DFT results

## HfWSi in P4/nmm
PET-OMat-S (machine-learned potential) results
unit cell volume (Z = 2): 102.5 Å³

## K4Li3Tl2Ga3F18 in P-3m1
r²SCAN results
unit cell volume: 395.7 Å³
number of atoms in the cell: 30
volume per atom: 13.19 Å³

## HfN2 in I4/mcm
r²SCAN results
volume of the conventional unit cell: 116.9 Å³
number of atoms in the cell: 12

## Sr2NiMoS6 in Fm-3m
GGA-PBEsol results
cell volume V (Z = 4): 794.8 Å³

## inverse perovskite Sr3SnO
PBE0 results
unit cell volume: 136.5 Å³
number of atoms in the cell: 5
volume per atom: 27.29 Å³

## LuNiP2 in P4/nmm
r²SCAN results
cell volume V (Z = 2): 124.3 Å³

## Mg2Sb2O7 in C2/m
GGA-PBEsol results
volume of the unit cell (22 atoms): 302.2 Å³

## orthorhombic dimolybdenum carbide
AM05 results
volume of the unit cell (12 atoms): 145.7 Å³

## beta-MnO2 in P42/mnm
r2SCAN+U results
cell volume: 55.44 Å³
number of atoms in the cell: 6

## YCu in Pm-3m
GGA-PBEsol results
cell volume V (2 atoms): 40.17 Å³

## In7P3As3Sb in Imm2
r²SCAN results
cell volume: 788.5 Å³
number of atoms in the cell: 28

## PbSnTe2 in R-3m
PET-OMAD-S (machine-learned potential) results
unit cell volume (hexagonal axes, 24 atoms): 772.6 Å³

## Mg5S3Te2 in I-4m2
SevenNet-l3i5 (machine-learned potential) results
conventional cell volume: 544.2 Å³
number of atoms in the cell: 20
volume per atom: 27.21 Å³

## Ni5PdB2 in Immm
r²SCAN results
unit-cell volume: 162.2 Å³
number of atoms in the cell: 16

## La2Al2Se in R-3m
r²SCAN results
unit-cell volume (hexagonal axes): 404.8 Å³
number of formula units Z: 3

## PbHgTe2 in P3m1
r2SCAN+D3(BJ) results
unit-cell volume: 306.5 Å³
number of formula units Z: 2

## WMoCGe in P3m1
GGA-PBE results
unit cell volume (Z = 1): 52.72 Å³

## Al5As3S3 in Pna21
r2SCAN+rVV10 results
unit-cell volume: 994.4 Å³
number of formula units Z: 4

## BaSiBi2 in P21
r²SCAN results
cell volume: 1686 Å³
number of formula units Z: 12

## Mn4PdNi in Amm2
GGA-PBEsol results
cell volume V: 132.4 Å³
number of atoms in the cell: 12

## NaNbS2 in P63/mmc
r²SCAN results
unit cell volume (8 atoms): 142.7 Å³
volume per atom: 17.84 Å³

## Tl2In2IClBr2 in P4mm
GGA-PBE results
unit cell volume: 282.8 Å³
number of atoms in the cell: 8

## Sc8AsP3Te4 in R-3m
r²SCAN results
unit cell volume (hexagonal axes, Z = 3): 1064 Å³

## Ru2IrSi3 in P4/mmm
PET-OMat-S (machine-learned potential) results
volume of the conventional unit cell (Z = 1): 77.91 Å³
volume per atom: 12.99 Å³

## SnPtS2Se2 in C2/m
r2SCAN+rVV10 results
volume of the conventional unit cell: 280.1 Å³
number of formula units Z: 2

## wurtzite ZnTe in P63mc
GGA-PBEsol results
unit cell volume: 111.6 Å³
number of atoms in the cell: 4

## Cd4S3Se in P-43m
r²SCAN results
unit cell volume: 209.0 Å³
number of formula units Z: 1
volume per atom: 26.13 Å³

## Ca6SiGeO2 in Fm-3m
SevenNet-l3i5 (machine-learned potential) results
volume of the conventional unit cell (40 atoms): 848.3 Å³

## NaAuF2 in P63/mmc
r2SCAN+rVV10 results
unit-cell volume: 102.2 Å³
number of atoms in the cell: 8
volume per atom: 12.77 Å³

## Al2NP in Cm
GGA-PBEsol results
unit-cell volume (Z = 6): 353.6 Å³

## gallium in I-43d
GGA-PBE results
conventional cell volume (12 atoms): 227.2 Å³

## SiSSe in Cmmm
r2SCAN+D3(BJ) results
volume of the conventional unit cell: 295.9 Å³
number of formula units Z: 4
volume per atom: 24.66 Å³